First-principles data

At the DFT (r2SCAN) level, Fe<sub>2</sub>Pd<sub>6</sub>Cu (space group Fmmm, #69) shows a volume of the conventional unit cell (Z = 4) of 508.3 Å³.
At the PET-OMat-S (machine-learned potential) level, Ca<sub>2</sub>RhAuN (space group P4/mmm, #123) shows a unit cell volume (5 atoms) of 96.91 Å³.